Calculated properties

With r2SCAN meta-GGA, we obtain for Fe5Co24 (space group I-43m) a logarithmic volume derivative of the magnetic moment of 0.43 and a bulk modulus of elasticity of 217 GPa.
With r2SCAN meta-GGA, we obtain for La3Si (space group Cmcm) a logarithmic volume derivative of the magnetic moment of 1.57 and a bulk modulus of elasticity of 33.4 GPa.
With r2SCAN meta-GGA, we obtain for RhPt6Au (space group P4/mmm) a logarithmic volume derivative of the magnetic moment of 1.79 and a bulk modulus of elasticity of 246 GPa.
Calculations on Co2Pt (space group Immm) with r2SCAN meta-GGA yield a logarithmic volume derivative of the magnetic moment of 0.46 and a bulk modulus of elasticity of 198 GPa.
With r2SCAN meta-GGA, we obtain for EuBe13 (space group Fm-3c) a logarithmic volume derivative of the magnetic moment of 0.07 and a bulk modulus of elasticity of 102 GPa.
Calculations on La2Fe3 (space group P-3m1) with r2SCAN+rVV10 yield a logarithmic volume derivative of the magnetic moment of 0.16 and a bulk modulus of elasticity of 17.8 GPa.
Calculations on Ag2GaSnSe4 (space group I-4) with r2SCAN+rVV10 yield a logarithmic volume derivative of the magnetic moment of 2.12 and a bulk modulus of elasticity of 53.5 GPa.
With r2SCAN+rVV10, we obtain for La8ZnBi5 (space group I-4) a logarithmic volume derivative of the magnetic moment of 25.6 and a bulk modulus of elasticity of 46.7 GPa.
With r2SCAN meta-GGA, we obtain for FeRh4CuAl2 (space group P4/mmm) a logarithmic volume derivative of the magnetic moment of 0.53 and a bulk modulus of elasticity of 215 GPa.
With r2SCAN meta-GGA, we obtain for TaCoB (space group Pmmn) a logarithmic volume derivative of the magnetic moment of 2.86 and a bulk modulus of elasticity of 283 GPa.
Calculations on VRu3P2 (space group Pmc21) with r2SCAN meta-GGA yield a logarithmic volume derivative of the magnetic moment of 3.00 and a bulk modulus of elasticity of 238 GPa.
With r2SCAN meta-GGA, we obtain for Sc3Co8Sn (space group P3m1) a logarithmic volume derivative of the magnetic moment of 0.77.